Computed values

Compound, Symmetry, Functional, "Unit-cell volume (hexagonal axes, Z = 3) [Å³]"
CrAl2B6, No. 166, MACE-MPA-0 (machine-learned potential), 218.3